Calculated properties

According to r2SCAN meta-GGA, LaScCu2 (space group R-3m) has an electrons per atom (filled shells, La 5d) of 2.5, a band centre from the Fermi level (filled shells, La 5d) of -1.85 eV, an electrons per atom (filled shells, La 4f) of 0.1, a band centre from the Fermi level (filled shells, La 4f) of -1.63 eV, an electrons per atom (filled shells, Sc 3d) of 1.8 and a band centre from the Fermi level (filled shells, Sc 3d) of -1.65 eV.
According to r2SCAN meta-GGA, FeNiRh4In2 (space group P4/mmm) has an electrons per atom (filled shells, In 5s) of 1.1 and an electrons per atom (filled shells, In 5p) of 2.2.